VMo2B6 (space group R-3m) by revPBE → density of states within about 0.4 eV of the Fermi level 0.475 states/eV per atom
NbWTa2S3Te3Se2 (space group P3m1), 1 + 1 superlattice by r2SCAN → density of states within about 0.4 eV of the Fermi level 0.585 states/eV per atom
Li (space group Fm-3m) by PBE → density of states within about 0.4 eV of the Fermi level 0.515 states/eV per atom, highest zone-centre vibration of the computed cell 342.9 cm⁻¹
LaZn (space group R-3m) by PBEsol → density of states within about 0.4 eV of the Fermi level 0.936 states/eV per atom
bcc In by revPBE → density of states within about 0.4 eV of the Fermi level 0.474 states/eV per atom
VSi3C4 (space group P3m1) by PBEsol → density of states within about 0.4 eV of the Fermi level 0.278 states/eV per atom, spin polarisation near the Fermi level 35.36 %, largest spin moment on one atom 0.682 μB
OsAl (space group Pm-3m) by LAK → density of states within about 0.4 eV of the Fermi level 0.641 states/eV per atom
ordered Hf0.5Ti0.5Ga2 (space group I-4m2), point defect In(Ga) (next to 6 Ga, 2 Hf and 4 Ti), 1 of 16 replaced by PBE → density of states within about 0.4 eV of the Fermi level 0.364 states/eV per atom